First-principles data

Formula; Space group; Method; Remark; Result
CsMgCrCl6; P312; r2SCAN+U+rVV10 shifted to the HSE06 gap; -; "n∞ 1.69; high-frequency dielectric constant 2.85; index of refraction at 589 nm 1.72; long-wavelength Δn 0.006; birefringence at a wavelength of 589 nm 0.009; Abbe number 29"
SrMgS2O8; P-3m1; MACE-MPA-0 (machine-learned potential); -; lowest Γ-point phonon frequency excluding acoustic modes (imaginary reported as negative) -69.82 cm⁻¹
Sr4AgAu3; Pmm2; r²SCAN; metallic, and in good metals electrons carry most of the heat; "ratio of bulk modulus to shear modulus 2.19; longitudinal speed of sound 2.95 km s⁻¹; sound velocity vT (shear mode) 1.57 km s⁻¹; average speed of sound 1.75 km s⁻¹; Debye characteristic temperature 168 K; minimum lattice thermal conductivity 0.35 W/mK"
Li3IrH6; Pnma; r²SCAN; -; "average QTAIM charge of Li 0.89 e; average QTAIM charge of Ir -0.12 e; average QTAIM charge of H -0.43 e"
PbFe2Cl6; P-31m; GGA-PBEsol; -; total magnetic moment per atom 0.89 μ_B/atom
SrZnB2O5; C2; r2SCAN shifted to the HSE06 gap; -; "refractive index n for 589 nm light polarised at 29° to the c axis 1.63; refractive index at 589 nm for light polarized at 21° to a 1.70; RI at 589 nm (along b) 1.71"
Tl2InPaTe4; P2/m; r2SCAN+rVV10; -; "Te-5s N(EF) per eV per Te atom 0.009; Te-5p N(EF) per eV per Te atom 0.16"
CaBi2Te4; R-3m; r2SCAN + SOC; The undoped crystal's own electrons and holes change the coefficient by 10 μV/K or more up to 10¹⁸ per cm³ at 300 K, up to 10¹⁹ at 600 K and up to 10²⁰ at 900 K, and the second set's often at heavier doping and lower temperature too. Those values, of which some even have their sign reversed, hang on the gap, and on giving electrons and holes the same relaxation time. r2SCAN usually makes a gap too narrow. HSE06 gives these bands a gap of 0.16 eV; "300 K conductivity-to-relaxation-time ratio (undoped) 0.21 ×10¹⁸ per Ω m s; 600 K conductivity-to-relaxation-time ratio (undoped) 1.0 ×10¹⁸ per Ω m s; 900 K conductivity-to-relaxation-time ratio (undoped) 2.1 ×10¹⁸ per Ω m s"
CmNi2; Fd-3m; BLYP; -; volume 16.5 Å3/atom
Ag2Rh3O8; C2/m; r²SCAN; -; total magnetic moment per atom 0.00 μ_B/atom
C8H16; P2_1/c; r2SCAN+rVV10 shifted to the HSE06 gap; -; "n(589 nm, E ⊥ ab) 1.60; refractive index at 589 nm for light polarized along a 1.61; RI at 589 nm (along b) 1.62"
TaCo3; Fmmm; EAM (force field); -; highest zone-center phonon frequency of the computed cell 294.4 cm⁻¹
BiCu3Se4; I-42m; r²SCAN; -; "superconducting Tc for a Coulomb pseudopotential of 0.10 0.38 K; superconducting Tc for a Coulomb pseudopotential of 0.16 0.00 K"
monoclinic barium bismuthate (10-1)/cubic indium arsenide (110); -; r2SCAN+rVV10; -; "work of separation per unit area 1.38 J/m²; shortest interatomic distance across the interface 1.80 Å; dipole-induced potential shift at the interface -0.391 eV"
Ba2Pt5Si; I4mm; r²SCAN; -; "lightness in the CIE L*a*b* color space 76; redness (a*) -1; b* 3; chroma C* 3"
C12H14BN; P1; HSE; -; calculated minimum direct band gap 2.18 eV